DFT results

MACE-MPA-0 (machine-learned potential) gives Be2HgZn3O6 (P3m1) a minimum optical phonon frequency ω_min at the Γ point (imaginary modes negative) of 16.76 cm-1. MACE-MPA-0 (machine-learned potential) predicts that TiRhAg2 (I4/mmm, #139) (at 4.5 GPa) has a minimum optical phonon frequency ω_min at the Γ point (imaginary modes negative) of 116.0 cm-1. r2SCAN predicts that Nd2CuGa3 (Imm2) has a mean atomic volume of 22.0 Å3/atom. r2SCAN+rVV10 gives La6SbAs3P2 (C2/m, #12) (remark: metallic, and in good metals electrons carry most of the heat) a B/G of 1.63, a v_l of 4.70 km/s, a transverse elastic wave velocity v_t of 2.73 km/s, a v_m of 3.03 km/s, a T_Debye of 291 K and a κ_L,min of 0.59 W/(m·K).